## defect chalcopyrite ZnGa2Se4 [I-4], Ga vacancy, site 2b at 0 0 0.5
r2SCAN with HSE06 band edges results
remark: further charges may be stable
unpaired electrons (charge +3): 0.00
unpaired electrons (charge +2): 1
unpaired electrons (charge +1): 0.00
unpaired electrons (charge -1): 2
unpaired electrons (charge -2): 1
unpaired electrons (charge -3): 0.00

## WInBa2O6 [I4/mmm, No. 139]
r2SCAN+U results
sizes of spin moments (with spin-orbit coupling, W): 0.40 μB

## Sn3Ba4O10 [I4/mmm, No. 139], for T = 300 K
DFT-r2SCAN results
lattice thermal conductivity (a): 6.4 W/(m K)
lattice thermal conductivity (b): 6.4 W/(m K)
lattice thermal conductivity (c): 3.2 W/(m K)

## K2SO4(100) (Pnma)/GaAs(110) (F-43m) interface
r2SCAN+rVV10 results
work of separation: 0.333 J/m²
shortest distance across: 2.01 Å
interface dipole: -1.99 eV

## Au3Ag [I4/mmm, No. 139]
DFT-r2SCAN results
remark: metallic, and in good metals electrons carry most of the heat
electronic thermal conductivity by Wiedemann Franz at 300 K: 220 W/(m K)
bulk over shear modulus: 5.68
longitudinal sound speed: 3.22 km/s
transverse sound speed: 1.22 km/s
mean sound speed: 1.38 km/s
Debye temperature: 158 K
minimum lattice thermal conductivity: 0.47 W/(m K)

## Bi2SiO5 [Cmc21], (110) surface, ending in Bi over O, from the bulk band edges
DFT-r2SCAN results
surface electron affinity: 1.77 eV

## Ti5Si3(10-10) (P63/mcm)/InP(110) (F-43m) interface
r2SCAN+rVV10 results
shortest distance across: 2.43 Å
interface dipole: -0.71 eV

## Zn2OS [I-42d, No. 122], H interstitial (H_i), in the growth environment that most promotes this defect
r2SCAN with HSE06 band edges results
formation energy with Fermi level at valence band top (charge +1): -0.45 eV
formation energy with Fermi level at valence band top (charge -1): 4.60 eV

## amorphous Ge14As8Se78
r2SCAN+rVV10 results
remark: a learned potential made the glass; this method failed its lab check; its conductivities tend to be low
Allen-Feldman thermal conductivity (600 K): 0.131 W/(m K)

## CrYI6 [C2, No. 5]
r2SCAN+U+rVV10 results
magnetisation: 0.11 T

## Al2Y4O [I4/mmm, No. 139]
DFT-r2SCAN results
free path beyond which half of the heat is carried at 300 K by the Boltzmann equation in r2SCAN: 43.3 nm
share of the heat-carrying phonons' scattering that is by four-phonon collisions at 300 K by the Boltzmann equation in r2SCAN: 18.1 %

## GdScS3 [Pnma], (100) surface, ending in 2 S over Gd, from the bulk band edges
DFT-HSE06 results
surface ionization energy: 6.41 eV

## ordered Ge3Sb1.5As0.5 [Pm, No. 6], temperature: 300
HSE06+D3 results
lattice thermal conductivity in its best direction at 300 K by the Boltzmann equation in HSE06: 16.08 W/(m K)
mean lattice thermal conductivity with one isotope of each element at 300 K by the Boltzmann equation in HSE06: 8.84 W/(m K)
share of the heat-carrying phonons' scattering that is by four-phonon collisions at 300 K by the Boltzmann equation in HSE06: 8.4 %
free path beyond which half of the heat is carried at 300 K by the Boltzmann equation in HSE06: 64.0 nm
lattice thermal conductivity along a at 300 K by the Boltzmann equation in HSE06: 7.19 W/(m K)
lattice thermal conductivity along b at 300 K by the Boltzmann equation in HSE06: 16.08 W/(m K)

## Ni2Th2Te [C2/m, No. 12]
DFT-r2SCAN results
volume: 24.5 Å³ per atom

## CdAg4Ge2S7 [Cc, No. 9]
DFT-r2SCAN results
vibrational free energy (50 K): 32 meV/atom
vibrational free energy (100 K): 25 meV/atom
vibrational free energy (200 K): 2 meV/atom
vibrational free energy (298 K): -32 meV/atom
vibrational free energy (600 K): -178 meV/atom
vibrational free energy (1000 K): -431 meV/atom

## Al2Au4Cu3 [C2/m, No. 12]
DFT-r2SCAN results
states at Fermi level with spin-orbit coupling: 0.28 per eV per atom